Computed values

- F7In3Se in P3m1: r²SCAN+rVV10 and r²SCAN frequency of the strongest IR mode 459 cm^-1, integrated intensity of the strongest infrared absorption band 1007 km/mol, total infrared absorption intensity 2338 km/mol, highest infrared-active longitudinal optical mode frequency 519 cm^-1
- KYP4O12 in P21: r2SCAN meta-GGA frequency of the strongest IR mode 900 cm^-1, integrated intensity of the strongest infrared absorption band 1389 km/mol, total infrared absorption intensity 13354 km/mol, highest infrared-active longitudinal optical mode frequency 1337 cm^-1
- beta-cuprous iodide in P63mc: r²SCAN+rVV10 and r²SCAN frequency of the strongest IR mode 139 cm^-1, integrated intensity of the strongest infrared absorption band 41.1 km/mol, total infrared absorption intensity 64.0 km/mol, highest infrared-active longitudinal optical mode frequency 156 cm^-1 [experiment: CuI (zinc blende, F-43m): zone-centre LO phonon = 147 cm⁻¹ (190 K, Raman)]
- Bi10O12(SeO4)3 in C2: r2SCAN meta-GGA frequency of the strongest IR mode 865 cm^-1, integrated intensity of the strongest infrared absorption band 2633 km/mol, total infrared absorption intensity 31586 km/mol, highest infrared-active longitudinal optical mode frequency 904 cm^-1